Ti2ZnN [P63/mmc] (spin-orbit: if heavy) was studied in DFT-r2SCAN, where its ρ_ph(300 K) along the best-conducting direction (r2SCAN, SOC-corrected where applicable) equals 28.46 μΩ-cm, its resistivity along the most resistive direction divided by that along the least resistive (r²SCAN, any spin-orbit correction included) equals 2.20, its resistivity due to phonon scattering at 77 K, calculated with Ziman's formula equals 5.41 μΩ-cm, its phonon-limited TCR at 300 K (r2SCAN, including any SOC correction) equals 0.384 % per K, its electron transport relaxation time τ_tr at 300 K (Drude model, r2SCAN, incl. any SOC correction) equals 10.6 fs and its r2SCAN plasma energy including any spin-orbit correction equals 3.65 eV. Within DFT-r2SCAN, Ni2In3 [P-3m1] is found to have a ρ_ph(300 K) along the best-conducting direction (r2SCAN, SOC-corrected where applicable) of 6.41 μΩ-cm.